| compound | symmetry | case | functional | result |
|---|---|---|---|---|
| δ-NbN(100) on top of hexagonal MgTe(10-10) | - | - | r2SCAN+rVV10 | shortest distance across the interface 2.11 Å; interface dipole -1.31 eV |
| C18H28CuF2N4O6 | P-1 | - | r2SCAN+rVV10 shifted to the HSE06 gap | zero-frequency electronic refractive index 1.63; electronic contribution to the dielectric constant 2.65; refractive index at 589 nm 1.65; long-wavelength birefringence 0.242; double refraction for 589 nm light 0.266; Abbe number Vd 37 |
| RbLaS2 | R-3m | mobile holes (h⁺) | HSE06 + spin-orbit coupling | Seebeck coefficient at 900 K and a carrier concentration of 1e+18 cm⁻³ 837 μV K⁻¹; Seebeck coefficient at 900 K and a carrier concentration of 1e+19 cm⁻³ 639 μV K⁻¹; Seebeck coefficient at 900 K and a carrier concentration of 1e+20 cm⁻³ 442 μV K⁻¹; Seebeck coefficient at 900 K and a carrier concentration of 1e+21 cm⁻³ 254 μV K⁻¹ |
| MgZrAu6 | C2/m | - | HSE06 hybrid DFT | calculated band gap 0.00 eV |